Computed values

intermetallic Ba<sub>2</sub>CaBi<sub>2</sub> in P-3m1, no. 164
functional: r²SCAN+rVV10 shifted to the HSE06 gap
refractive index perpendicular to the c axis at 589 nm: 3.92
c-axis refractive index at 589 nm: 3.65

RbMn(SeO4)2 in P-1
functional: r²SCAN shifted to the HSE06 gap
n at 589 nm along the indicatrix axis 23° from the crystallographic c axis: 1.74
refractive index at 589 nm in a direction 33° from the a axis: 1.78
refractive index at 589 nm in a direction 59° from the b axis: 1.85

NaBaUN3 in C2/c
functional: r²SCAN shifted to the HSE06 gap
refractive index nearly perpendicular to (100) at a wavelength of 589 nm: 2.42
real part of the refractive index for E ∥ b at 589 nm: 2.79
n at 589 nm along the indicatrix axis 7° from the crystallographic c axis: 2.92

ZFO in P3m1, no. 156
functional: r²SCAN+U shifted to the HSE06 gap
refractive index perpendicular to the c axis at 589 nm: 2.26
c-axis refractive index at 589 nm: 2.25
experiment: ZnFe2O4 (franklinite, Fd-3m): refractive index 2.36 (at 671 nm, approximate, Li light, natural mineral), refractive index 2.36 (at 589 nm)